| Formula | Symmetry | Case | experimental value | Functional | Result |
|---|---|---|---|---|---|
| CuIn₂Ni₃Zr₂ | P3m1 | - | - | r2SCAN meta-GGA | electric field gradient Vzz at Cu -2.75 ×10²¹ V/m²; electric field gradient asymmetry η at the copper nucleus 0.00; size of the Cu NMR quadrupolar coupling CQ 14.6 MHz; highest NQR transition frequency for Cu 7.30 MHz |
| dhcp La | P63/mmc | La 3d core level, reference: fcc lanthanum, in space group 225 | - | r2SCAN meta-GGA | initial-state contribution to the core-level shift 0.05 eV |
| Y2GeTaN5 | Cmc21 | - | - | r2SCAN meta-GGA | Y 4d orbital occupancy per atom 1.4; mean energy of the filled yttrium 4d states measured from the valence band edge -2.81 eV; Ge 4s orbital occupancy per atom 0.9; mean energy of the filled germanium 4s states measured from the valence band edge -10.85 eV; Ge 4p orbital occupancy per atom 1.2; mean energy of the filled germanium 4p states measured from the valence band edge -4.54 eV |
| MgMnO₂ | R3̄m | at 600 K | - | r2SCAN+U | cubic-to-harmonic force ratio in percent at classical thermal displacements 21; percent 4-phonon contribution to τ⁻¹ of heat-carrying phonons 16; 100 × κC/(κP + κC) 8 |
| CaN4 | Pnma | - | - | r2SCAN meta-GGA | calculated Eg^dir 0.26 eV |
| Sr4IrGa3 | Pmm2 | - | - | r2SCAN meta-GGA | DOS at the Fermi level 0.60 per eV per atom |
| Ca₄Cl₆O | P6₃mc | - | - | HSE06 hybrid DFT | calculated energy band gap 6.8 eV |
| Pd₇ScTe₂ | I4/mmm | - | - | r2SCAN meta-GGA | imaginary part of the dielectric constant due to interband transitions at 0.5 eV 33; imaginary part of the dielectric constant due to interband transitions at 0.75 eV 27; imaginary part of the dielectric constant due to interband transitions at 1 eV 34; imaginary part of the dielectric constant due to interband transitions at 1.25 eV 29; imaginary part of the dielectric constant due to interband transitions at 1.5 eV 38; imaginary part of the dielectric constant due to interband transitions at 2 eV 27 |
| In₃La₈Ru | P6₃mc | - | - | r2SCAN meta-GGA | DOS at the Fermi level 0.55 per eV per atom |
| tetragonal CaMoO₄(001) on a cubic CaTe(100) substrate | - | - | - | r2SCAN+rVV10 | work of separation 0.421 J m-2; shortest interfacial contact distance 2.43 Å; interface dipole Δ -0.219 eV |
| PdF2-type NiF2 | Pa-3 | - | NiF2 (TiO2 type): formation enthalpy -651 kJ/mol | r2SCAN+U | formation energy per atom -2.3 eV atom⁻¹ |
| trigonal Ni₂In₃(011̄1) on a tetragonal YSi₂(001) substrate | - | - | - | r2SCAN+rVV10 | work of separation 1.95 J m-2; shortest interfacial contact distance 2.21 Å; contact potential difference Φ(Ni₂In₃) − Φ(YSi₂) -0.261 eV |